Computed values

[r2SCAN+U] ZnMnTi2O6 (space group R3): vibrational entropy at 50 K = 8 J/(mol K), vibrational entropy at 100 K = 38 J/(mol K), vibrational entropy at 200 K = 113 J/(mol K), vibrational entropy at 298 K = 182 J/(mol K), vibrational entropy at 600 K = 332 J/(mol K), vibrational entropy at 1000 K = 453 J/(mol K)
[r2SCAN+U] VAs2O7 (space group P21): vibrational entropy at 50 K = 14 J/(mol K), vibrational entropy at 100 K = 46 J/(mol K), vibrational entropy at 200 K = 117 J/(mol K), vibrational entropy at 298 K = 180 J/(mol K), vibrational entropy at 600 K = 321 J/(mol K), vibrational entropy at 1000 K = 440 J/(mol K)
[r²SCAN] Ca2Cu2Ga (space group Immm): vibrational entropy at 50 K = 19.5 J/(mol K), vibrational entropy at 100 K = 67.0 J/(mol K), vibrational entropy at 200 K = 139.0 J/(mol K), vibrational entropy at 298 K = 186.0 J/(mol K), vibrational entropy at 600 K = 271.5 J/(mol K), vibrational entropy at 1000 K = 334.5 J/(mol K)
[r²SCAN] LaGaOSe2 (space group Pca21): vibrational entropy at 50 K = 19.5 J/(mol K), vibrational entropy at 100 K = 58.0 J/(mol K), vibrational entropy at 200 K = 121.0 J/(mol K), vibrational entropy at 298 K = 165.0 J/(mol K), vibrational entropy at 600 K = 248.5 J/(mol K), vibrational entropy at 1000 K = 311.0 J/(mol K)
[r²SCAN] TlAsF6 (space group R-3): vibrational entropy at 50 K = 52.8 J/(mol K), vibrational entropy at 100 K = 104.0 J/(mol K), vibrational entropy at 200 K = 180.0 J/(mol K), vibrational entropy at 298 K = 238.4 J/(mol K), vibrational entropy at 600 K = 360.8 J/(mol K), vibrational entropy at 1000 K = 458.4 J/(mol K)
[r2SCAN+rVV10] CdIn4Sb4Se (space group R3m): vibrational entropy at 50 K = 92 J/(mol K), vibrational entropy at 100 K = 199 J/(mol K), vibrational entropy at 200 K = 348 J/(mol K), vibrational entropy at 298 K = 443 J/(mol K), vibrational entropy at 600 K = 615 J/(mol K), vibrational entropy at 1000 K = 741 J/(mol K)
[r²SCAN] K2Zn3(SeO3)4 (space group C2/c): vibrational entropy at 50 K = 67 J/(mol K), vibrational entropy at 100 K = 187 J/(mol K), vibrational entropy at 200 K = 384 J/(mol K), vibrational entropy at 298 K = 536 J/(mol K), vibrational entropy at 600 K = 853 J/(mol K), vibrational entropy at 1000 K = 1109 J/(mol K)
[r²SCAN] Cr4AlB6 MAB phase: vibrational entropy at 50 K = 1 J/(mol K), vibrational entropy at 100 K = 15 J/(mol K), vibrational entropy at 200 K = 73 J/(mol K), vibrational entropy at 298 K = 133 J/(mol K), vibrational entropy at 600 K = 282 J/(mol K), vibrational entropy at 1000 K = 410 J/(mol K)
[r2SCAN+rVV10] CsHgAsS3 (space group P21/c): vibrational entropy at 50 K = 54.6 J/(mol K), vibrational entropy at 100 K = 112.2 J/(mol K), vibrational entropy at 200 K = 192.6 J/(mol K), vibrational entropy at 298 K = 246.6 J/(mol K), vibrational entropy at 600 K = 347.4 J/(mol K), vibrational entropy at 1000 K = 423.0 J/(mol K)
[r2SCAN+U] Ca3YTi4O12 (space group Pm): vibrational entropy at 50 K = 12 J/(mol K), vibrational entropy at 100 K = 70 J/(mol K), vibrational entropy at 200 K = 228 J/(mol K), vibrational entropy at 298 K = 370 J/(mol K), vibrational entropy at 600 K = 678 J/(mol K), vibrational entropy at 1000 K = 922 J/(mol K)
[r²SCAN] CaP6N12H4 (space group Cmce): vibrational entropy at 50 K = 9 J/(mol K), vibrational entropy at 100 K = 41 J/(mol K), vibrational entropy at 200 K = 133 J/(mol K), vibrational entropy at 298 K = 230 J/(mol K), vibrational entropy at 600 K = 485 J/(mol K), vibrational entropy at 1000 K = 727 J/(mol K)
[r²SCAN] ScGaO3 (space group R-3): vibrational entropy at 50 K = 2.5 J/(mol K), vibrational entropy at 100 K = 14.5 J/(mol K), vibrational entropy at 200 K = 50.0 J/(mol K), vibrational entropy at 298 K = 83.5 J/(mol K), vibrational entropy at 600 K = 158.5 J/(mol K), vibrational entropy at 1000 K = 219.0 J/(mol K)